First-principles data

With PBEsol+DMFT, we obtain for Pd4GeSi (space group P4/mmm) an electronic heat capacity coefficient γ of 4.800 mJ/(mol K²).

Calculations on Ni6SbSe2 (space group I4mm) with r²SCAN yield an energy above hull of 48 meV/atom, a cohesive energy of 4.12 eV/atom, a states at Fermi level of 0.60 per eV per atom, an unenhanced Sommerfeld coefficient of 12.69 mJ/(mol K²), a density of 8.38 g/cm³ and a formation energy with spin-orbit coupling of -0.174 eV/atom.

With r²SCAN, we obtain for La₂RuAl (space group P6₃cm) an energy above hull of 30 meV/atom, a cohesive energy of 4.88 eV/atom, a states at Fermi level of 1.01 per eV per atom, an unenhanced Sommerfeld coefficient of 9.52 mJ/(mol K²) and a density of 6.89 g/cm³.

Calculations on Li₂Mn₂N₃ (space group C2/m) with r²SCAN yield an energy above hull of 79 meV/atom, a cohesive energy of 3.97 eV/atom, a states at Fermi level of 0.18 per eV per atom, an unenhanced Sommerfeld coefficient of 2.87 mJ/(mol K²) and a density of 3.74 g/cm³.